Simulation summary

| compound | symmetry | theory | volume of the unit cell (10 atoms) [Å³] |
|---|---|---|---|
| K2TaNbO6 | P4/mmm | GGA-PBEsol | 126.9 |